crystal, space group, method, result
B2 RuSc, Pm-3m, PET-OMAD-S (machine-learned potential), unit cell volume 31.68 Å³; number of formula units Z 1; volume per atom 15.84 Å³
Pd₄Au₅, Immm, PET-OMat-S (machine-learned potential), unit cell volume 300.9 Å³; number of formula units Z 2
IrCuAl₂, P4/mmm, PET-OMat-S (machine-learned potential), unit cell volume (Z = 1) 54.15 Å³
ZrSSe, P3m1, rev-vdW-DF2, unit cell volume 71.45 Å³; number of atoms in the cell 3